Simulation summary

formula & symmetry & theory & result \\
\hline
FrK2Au3Bi2 & R-3m, #166 & DFT (r2SCAN) & unit cell volume (hexagonal axes, 24 atoms) 811.9 Å³ \\
Ag2Cr2TiSe6 & P-31m, #162 & MACE-MPA-0 (machine-learned potential) & unit cell volume (Z = 1) 235.6 Å³; volume per atom 21.42 Å³ \\
SbPS2Se2 & P1 & DFT (PBEsol) & unit cell volume (6 atoms) 152.7 Å³; volume per atom 25.46 Å³ \\
GaSiTe & R-3m & r2SCAN+rVV10 & unit cell volume (hexagonal axes) 479.0 Å³; number of formula units Z 6 \\
Pt5Se4 & P21/c & DFT (r2SCAN) & unit cell volume (18 atoms) 338.0 Å³ \\
Pt2CuIn & P4/mmm, #123 & WC & unit cell volume 61.15 Å³; number of atoms in the cell 4 \\
BeBON & R3m, #160 & DFT (r2SCAN) & unit cell volume (hexagonal axes, 12 atoms) 76.08 Å³; volume per atom 6.340 Å³ \\
TlNb3VCl11 & Pnma, #62 & r2SCAN+U & unit cell volume (Z = 4) 1546 Å³ \\